* Ce3Pm4YN8 (R-3m): r²SCAN maximum ρλ over the transport axes 40.7 ×10⁻¹⁶ Ω m²
* PtAuF6 (C2/c): r²SCAN calculated change in the smallest direct energy gap per unit volumetric strain -0.42 eV, log-log slope of magnetic moment versus volume 0.04, bulk modulus under hydrostatic loading 16.0 GPa
* Mn5SiP2 (Immm): r²SCAN maximum ρλ over the transport axes 21.0 ×10⁻¹⁶ Ω m²
* Sc4CuZn2Ga (R-3m): r²SCAN interband imaginary permittivity ε″ at 0.5 eV 18, interband imaginary permittivity ε″ at 0.75 eV 6.9, interband imaginary permittivity ε″ at 1 eV 7.4, interband imaginary permittivity ε″ at 1.25 eV 14, interband imaginary permittivity ε″ at 1.5 eV 17, interband imaginary permittivity ε″ at 2 eV 17
* In3SbSe3 (Pnma), (201) surface: r2SCAN+rVV10 (remark: perhaps lowered by a distortion) E_surf 0.61 J/m2
* Ca2Cu3Zn4Al (P-4m2): r²SCAN bulk modulus 66 GPa
* melilite-type Dy2Be2GeO7: r²SCAN (remark: signs depend on the cell's orientation) piezoelectric matrix element e14 (stress-charge form) 0.26 C/m², piezoelectric matrix element e36 (stress-charge form) 0.21 C/m²
* Ga2PSb (Pmc21): HSE06 average volume per atom 24.3 Å³/atom
* KCo2Cl6 (C2/c): r2SCAN+U+rVV10 energy above the ground-state hull 146 meV per atom, D_calc 2.42 g/cm^3
* LaTe(100)/ZrSiS(001) interface: r2SCAN+rVV10 interfacial work of separation 0.98 J/m2, smallest cross-interface atomic separation 2.80 Å, work function difference (film minus the substrate) -1.89 eV
* BAl2N3 (Cmc21): PBEsol calculated electronic band gap 4.54 eV
* cubic SrNbO3, neutral missing O atom, O-rich: r²SCAN ΔEf without atomic relaxation 6.60 eV
* Y2MnO2Se2 (Cmc21): r2SCAN shifted to the HSE06 gap calculated optical absorption onset relative to Eg 0.08 eV, optical absorption edge at 10 μm⁻¹ (direct transitions only) 2.79 eV, α at 589 nm (direct transitions only) 0.00 per μm, ideal PCE at 0.5 μm absorber thickness (direct transitions only) 7.8 %
* Li3Al2 (R-3m): r²SCAN spectral reflectance R(λ) at 450 nm 58 %, spectral reflectance R(λ) at 550 nm 56 %, spectral reflectance R(λ) at 633 nm 50 %, spectral reflectance R(λ) at 650 nm 48 %
* InBi2 (I4/mmm): r2SCAN+rVV10 Fermi-level DOS including spin-orbit effects 0.45 per eV per atom
* Li6Rh4Pd4Pt4Ge3Si3 (C2/m): r2SCAN+rVV10 formation energy -0.70 eV atom⁻¹